O8SiTi3 (space group #71)
functional: rigid-ion Morse (force field)
volume of the conventional unit cell: 238.5 Å³
number of atoms in the cell: 24

Ga2GeN4Zn (space group #121)
functional: r2SCANh
volume of the conventional unit cell: 180.2 Å³
number of formula units Z: 2

Cs2F6LuTl (space group #225)
functional: r²SCAN
volume of the conventional unit cell: 876.4 Å³
number of formula units Z: 4
volume per atom: 21.91 Å³

Mo3NiSc2 (space group #166)
functional: r²SCAN
volume of the conventional unit cell (hexagonal axes, 18 atoms): 305.5 Å³
volume per atom: 16.97 Å³